DFT results

Formula  Symmetry  Method  Net magnetic moment [μB/formula unit]
SrGeN  P4/nmm  r2SCAN meta-GGA  0.00